Computed values

| formula | space group | system | method | result |
|---|---|---|---|---|
| Ga2Se2Te | I4_1md, #109 | - | r²SCAN+rVV10 | modulus of elasticity in shear 20 GPa; Young modulus 48 GPa |
| HgMoSe6Th | P2_1, #4 | - | r²SCAN+rVV10 | ΔHf -0.92 eV/atom |
| La2CoTiO6 | P21/c | - | r²SCAN+U | Néel temperature 14 K; mean-field estimate of the ordering temperature 18 K; Weiss temperature -13 K; spin-wave bandwidth 3.4 meV; largest spin-wave velocity 2.0 km s⁻¹ |
| BaFeRhP2 | I-4m2 | - | DFT-HSE06 | volume 18.6 Å^3/atom |
| VOCl | Pmmn | at 300 K | r²SCAN+U+rVV10 | lattice contribution to the thermal conductivity 15 W m⁻¹ K⁻¹; monoisotopic lattice thermal conductivity 15 W m⁻¹ K⁻¹; lattice thermal conductivity κL for 100 nm grains 8.8 W m⁻¹ K⁻¹; thermal diffusivity α (lattice only) 7.2 mm²/s; volumetric heat capacity at constant volume 2.06 MJ/(m³ K); specific-heat-weighted anharmonic phonon linewidth in percent of frequency 1.4 |
| Al3Bi3Y10 | P-62m, #189 | - | DFT-r2SCAN | ΔHf -0.64 eV/atom |
| GaRh2V | I4/mmm, #139 | - | PBEsol+DMFT | largest screened d-shell local moment in the paramagnetic phase 0.595 μ_B; maximum equal-time d-shell moment 1.879 μ_B; effective mass enhancement 1.443 |
| BaHfN2O8 | P-3m1 | - | SCAN | median optical transition energy E_med 10.30 eV |